First-principles data

r²SCAN gives Li10Zn7Pb3 (C2) a volume of the unit cell of 654.0 Å³ and a number of formula units Z of 2.
r²SCAN predicts that Nb3WMn8 (P3m1) has a volume of the unit cell of 172.3 Å³ and a number of atoms in the cell of 12.
PET-OMat-S (machine-learned potential) gives Sn4Cd3HgS8 (P-3m1) a volume of the unit cell of 446.9 Å³ and a number of atoms in the cell of 16.
LDA predicts that Pb2Zn2Se3Te (C2) has a volume of the unit cell of 464.6 Å³, a number of formula units Z of 2 and a volume per atom of 29.03 Å³.